Calculated properties

crystal; symmetry; system; theory; remark; result; experimental value
Sn3SbO4F3; R3; -; DSH; -; calculated band gap 4.58 eV; -
ScTaPt2Sn2; Pmn21, no. 31; -; DFT-r2SCAN; -; "electrons per atom (filled shells, Sc 3d) 1.8; band centre from the valence band top (filled shells, Sc 3d) -2.14 eV; electrons per atom (filled shells, Ta 5d) 3.8; band centre from the valence band top (filled shells, Ta 5d) -2.78 eV; electrons per atom (filled shells, Pt 5d) 8.9; band centre from the valence band top (filled shells, Pt 5d) -4.31 eV"; -
Cs2PdBr2F4; I4/mmm, no. 139; -; DFT-HSE06; -; "calculated least direct gap 1.76 eV; calculated band gap with spin-orbit coupling 1.57 eV; calculated least direct gap with spin-orbit coupling 1.64 eV"; -
MgHfPt; P4/nmm, no. 129; -; DFT-r2SCAN; -; "interband ε2 (3 eV) 9.7; interband ε2 (5 eV) 8.6"; -
α-GaPO4; P3121, no. 152; interstitial Ga (Ga_i); r2SCAN with HSE06 band edges; further charges may be stable; "transition level above valence band (+3/+1) 2.52 eV; transition level below conduction band (+3/+1) 4.17 eV"; -
Sr2As; I4/mmm, no. 139; -; r2SCAN+rVV10; -; "cohesive energy 3.38 eV/atom; density 4.29 g/cm³"; -
Hg2Tl4ClF3; C222, no. 21; -; PET-MAD-S 1.6 (machine-learned potential); -; highest zone-centre vibration of the computed cell 239.9 cm⁻¹; -
SrMgAu2Ge2; P-3m1, no. 164; -; PET-OMAD-S (machine-learned potential); -; "elastic constant C44 24.14 GPa; Poisson's ratio (Hill average) 0.310; longitudinal speed of sound in a polycrystal 3.574 km/s; transverse speed of sound in a polycrystal 1.875 km/s; elastic Debye temperature 228.0 K"; -
trirutile-type NiSb2O6; -; -; r2SCAN+U; -; volume 11.2 Å³/atom; -
Sc2ZrPt9; P4/mmm; -; DFT-r2SCAN; -; "reflectance (450 nm) 62 %; reflectance (550 nm) 58 %; reflectance (633 nm) 58 %; reflectance (650 nm) 57 %"; -
Si5Ge3Sn2; Cm, no. 8; +1.5% strain along [001], no Poisson relaxation; DFT-r2SCAN; -; calculated band gap 0.29 eV; -
Hf2SeS3; P-3m1, no. 164; -; the study of doping limits (r2SCAN+rVV10, against HSE06's band edges); -; "p-type doping limit above the valence-band top 0.49 eV; n-type doping limit below the conduction-band bottom -1.19 eV"; -
BaGa2Si2; Cmcm, no. 63; -; DFT-r2SCAN; -; "colour CIELAB (L*) 78; colour CIELAB (a*) -3; colour CIELAB (b*) -2; colour CIELAB (C*) 3"; -
Nb2Co2Ga; Immm, no. 71; -; DFT-r2SCAN; -; "mean Bader charge (Nb) 1.05 e; mean Bader charge (Co) -0.95 e; mean Bader charge (Ga) -0.19 e"; -
HfTiO4; P21212, no. 18; -; DFT-r2SCAN; -; "electron Frohlich coupling 5.09; mean longitudinal polar phonon 83 meV"; -
GeSi; Pmma, no. 51; -; DFT-r2SCAN; -; "energy above hull 10 meV/atom; cohesive energy 4.26 eV/atom; density 3.91 g/cm³"; -
melt-quenched amorphous O-Ge (33.3 at.% Ge, balance O); -; holes trapped by the film itself, site-averaged; DFT-r2SCAN; "the same calculation in HSE06 failed its lab check; a learned potential made the glass"; "transition level above valence band (+2/+1) -0.22 eV; transition level above valence band (+1/0) -0.19 eV; transition level above valence band (+2/0) -0.20 eV"; -
La4Ag2N; C2/m, no. 12; -; DFT-r2SCAN; -; "elastic constant (C44) 28.5 GPa; elastic constant (C55) 22.5 GPa; elastic constant (C66) 12.6 GPa; elastic constant (C15) 2.4 GPa; elastic constant (C25) -5.0 GPa; elastic constant (C35) -1.2 GPa"; -
HfAu2; I4/mmm, no. 139; -; r2SCAN+rVV10, corrected for spin-orbit coupling; -; formation energy -0.64 eV/atom; -
TiRhCuGa; F-43m, no. 216; +2.4% (111) biaxial strain; PET-OMat-S (machine-learned potential); -; volume 14.6 Å³/atom; -
Rb2MgZnF6(110) surface; P4/mmm, no. 123; -; DFT-r2SCAN; "from the mean of two faces 2.0 eV apart; about 0.7 eV more on a face of like energy"; "surface semilocal electron affinity 0.72 eV; surface semilocal ionisation energy 6.71 eV"; -
La3BeAlS7; P63, no. 173; substitutional Ga impurity at the Be site (Ga_Be); r2SCAN with HSE06 band edges; -; "transition level above valence band (+1/0) 2.96 eV; transition level below conduction band (+1/0) 0.05 eV"; -
tetragonal scheelite LuNbO4; -; H interstitial defect (H_i), in the growth environment that most promotes this defect; r2SCAN with HSE06 band edges; -; "formation energy with Fermi level at valence band top (charge +1) -1.76 eV; formation energy with Fermi level at valence band top (charge 0) 2.55 eV; formation energy with Fermi level at valence band top (charge -1) 6.36 eV"; -
Fr2Ni3S4; Fmmm; -; r2SCAN+rVV10; -; "electron mass (along a) 0.69 m_e; electron mass (along b) 1.4 m_e; electron mass (along c) 2.7 m_e"; -
Rb2CrO4; Pnma, no. 62; electrons in the conduction band; r2SCAN + spin-orbit coupling; The electrons are so heavy that they may hop rather than move in bands, which the calculation assumes; "highest power factor over relaxation time (300 K) 6.8 ×10¹⁰ W/(m K² s); highest power factor over relaxation time (600 K) 6.1 ×10¹⁰ W/(m K² s); highest power factor over relaxation time (900 K) 5.0 ×10¹⁰ W/(m K² s)"; -
La4Pd3Al; Pmm2; -; DFT-r2SCAN; -; "reflectance (450 nm) 44 %; reflectance (550 nm) 51 %; reflectance (633 nm) 54 %; reflectance (650 nm) 55 %"; -
NbRu2Ir; P4/mmm; (111) surface, ending in NbRu2Ir over NbRu2Ir; DFT-r2SCAN; -; work function 4.72 eV; -
Sc2Mg2PtAuZn2; P-4m2, no. 115; -; DFT-r2SCAN; -; "nearest neighbours (Sc–Pt) 2.80 Å; nearest neighbours (Sc–Zn) 2.80 Å; nearest neighbours (Mg–Pt) 2.81 Å; nearest neighbours (Mg–Zn) 2.81 Å; nearest neighbours (Mg–Au) 2.84 Å"; -
VMnRu; P3m1, no. 156; -; DFT-r2SCAN; -; volume 13.4 Å³/atom; -
Cs2KPuO5; Immm; -; r2SCAN+U; -; "energy above hull 22 meV/atom; density 5.58 g/cm³"; -
Sn2TeSe6; C2/m; -; HSE06 + spin-orbit coupling; -; "undoped Seebeck coefficient with scattering by density of states (300 K) -413 μV/K; undoped Seebeck coefficient with scattering by density of states (600 K) -197 μV/K; undoped Seebeck coefficient with scattering by density of states (900 K) -124 μV/K"; -
A15 W(110) surface; -; 15.1-Å-thick slab; HSE03; -; calculated band gap 0.00 eV; bulk W (β, Pm-3n): band gap 0 eV (a metal, no gap)